Calculated properties

| formula | space group | functional | result | expt. |
|---|---|---|---|---|
| Ti2Ni5Pt | Pbam | r2SCAN | energy above hull 13 meV/atom; cohesive energy 5.34 eV/atom; states at Fermi level 0.18 per eV per atom; unenhanced Sommerfeld coefficient 3.44 mJ/(mol K²); density 10.06 g/cm³; formation energy with spin-orbit coupling -0.551 eV/atom | - |
| MnCu6Zn | P-6m2 | r2SCAN | energy above hull 30 meV/atom; cohesive energy 3.54 eV/atom; states at Fermi level 0.29 per eV per atom; unenhanced Sommerfeld coefficient 5.44 mJ/(mol K²); density 8.58 g/cm³ | - |
| Cu2PtGa | F-43m | r2SCAN | energy above hull 43 meV/atom; cohesive energy 4.39 eV/atom; states at Fermi level 0.31 per eV per atom; unenhanced Sommerfeld coefficient 2.92 mJ/(mol K²); density 12.32 g/cm³; formation energy with spin-orbit coupling -0.297 eV/atom | - |
| Ag | Fm-3m | r2SCAN | energy above hull 0.0 meV/atom; cohesive energy 2.87 eV/atom; states at Fermi level 0.26 per eV per atom; unenhanced Sommerfeld coefficient 0.61 mJ/(mol K²); density 10.36 g/cm³ | cohesive energy = 2.95 eV per atom (0 K), Sommerfeld coefficient = 0.646 mJ/(mol K²) (low-temperature specific heat), density = 10.5 g/cm³ (pure) |
| PtAu8Zn2 | C2/m | r2SCAN | energy above hull 80 meV/atom; cohesive energy 3.36 eV/atom; states at Fermi level 0.30 per eV per atom; unenhanced Sommerfeld coefficient 7.8 mJ/(mol K²); density 17.25 g/cm³; formation energy with spin-orbit coupling -0.091 eV/atom | - |
| Sr2Au4Sn3Sb | P-4m2 | r2SCAN | energy above hull 47 meV/atom; cohesive energy 3.54 eV/atom; states at Fermi level 0.38 per eV per atom; unenhanced Sommerfeld coefficient 8.9 mJ/(mol K²); density 9.40 g/cm³; formation energy with spin-orbit coupling -0.586 eV/atom | - |
| MnFe2InC | C2/m | r2SCAN | energy above hull 68 meV/atom; cohesive energy 4.48 eV/atom; states at Fermi level 0.38 per eV per atom; unenhanced Sommerfeld coefficient 4.50 mJ/(mol K²); density 7.70 g/cm³ | - |
| AmMg2H6 | P4/mmm | r2SCAN | energy above hull 0.0 meV/atom; cohesive energy 2.57 eV/atom; states at Fermi level 0.03 per eV per atom; unenhanced Sommerfeld coefficient 0.63 mJ/(mol K²); density 4.56 g/cm³; formation energy with spin-orbit coupling -0.370 eV/atom | - |
| CePd2Ga | Pnma | r2SCAN | energy above hull 0.0 meV/atom; cohesive energy 4.61 eV/atom; states at Fermi level 0.67 per eV per atom; unenhanced Sommerfeld coefficient 6.36 mJ/(mol K²); density 9.07 g/cm³ | Sommerfeld coefficient = 63.2 mJ/(mol K²) (YPd2Si type, single crystal, in the antiferromagnetic state) |
| Ca2MgPt2Ga3 | Cm | r2SCAN | energy above hull 23 meV/atom; cohesive energy 4.04 eV/atom; states at Fermi level 0.41 per eV per atom; unenhanced Sommerfeld coefficient 7.68 mJ/(mol K²); density 7.33 g/cm³; formation energy with spin-orbit coupling -0.811 eV/atom | - |
| NiAsTe4 | P2/m | r2SCAN+rVV10 | energy above hull 100 meV/atom; cohesive energy 3.03 eV/atom; states at Fermi level 0.58 per eV per atom; unenhanced Sommerfeld coefficient 8.22 mJ/(mol K²); density 6.85 g/cm³; formation energy with spin-orbit coupling -0.044 eV/atom | - |
| Sc2RhIrGa4 | Amm2 | r2SCAN | energy above hull 34 meV/atom; cohesive energy 4.80 eV/atom; states at Fermi level 0.56 per eV per atom; unenhanced Sommerfeld coefficient 10.48 mJ/(mol K²); density 8.30 g/cm³; formation energy with spin-orbit coupling -0.801 eV/atom | - |
| La4PNSe2 | P2/m | r2SCAN+rVV10 | energy above hull 67 meV/atom; cohesive energy 5.80 eV/atom; states at Fermi level 0.37 per eV per atom; unenhanced Sommerfeld coefficient 6.96 mJ/(mol K²); density 6.19 g/cm³ | - |
| Ba2Zn4Ga3Sn | P-4m2 | r2SCAN | energy above hull 63 meV/atom; cohesive energy 2.56 eV/atom; states at Fermi level 0.41 per eV per atom; unenhanced Sommerfeld coefficient 9.7 mJ/(mol K²); density 6.30 g/cm³; formation energy with spin-orbit coupling -0.391 eV/atom | - |
| CeAuGe | P6_3mc | r2SCAN | energy above hull 0.0 meV/atom; cohesive energy 4.67 eV/atom; states at Fermi level 0.08 per eV per atom; unenhanced Sommerfeld coefficient 0.60 mJ/(mol K²); density 9.77 g/cm³; formation energy with spin-orbit coupling -0.923 eV/atom | - |
| LuPa2O6 | Immm | r2SCAN | energy above hull 0.0 meV/atom; cohesive energy 7.73 eV/atom; states at Fermi level 0.33 per eV per atom; unenhanced Sommerfeld coefficient 7.11 mJ/(mol K²); density 10.44 g/cm³; formation energy with spin-orbit coupling -3.955 eV/atom | - |